DFT results

| formula | space group | functional | result |
|---|---|---|---|
| ScZrPd2 | P4/mmm | r2SCAN | N_3d(EF) of Sc in states/(eV·Sc atom) 0.72; N_4d(EF) of Zr in states/(eV·Zr atom) 1.40; N_4d(EF) of Pd in states/(eV·Pd atom) 0.25 |
| ZnGa2Al | #123 | r2SCAN | N_3d(EF) of Zn in states/(eV·Zn atom) 0.012; N_4s(EF) of Ga in states/(eV·Ga atom) 0.12; N_4p(EF) of Ga in states/(eV·Ga atom) 0.25; N_3p(EF) of Al in states/(eV·Al atom) 0.23 |